DFT results

Task: estimate the DFT (PBE) result for Cu substituting for Pb (site 3 of 3) in Pb6S5Se (space group P-3m1) (16.7% Cu).
Answer: average distance from the dopant site to its 6 nearest neighbors 2.867 angstrom and ΔV/V (per-atom volumes) -4.458 %